Calculated properties

r2SCAN meta-GGA gives MgCu2-type Al₂Ce a μ_spin(Ce) of 0.94 μB. Measurements on Al2Ce (Fd-3m) find an ordered moment of 0.63 μB (for Ce, site-averaged ordered moment).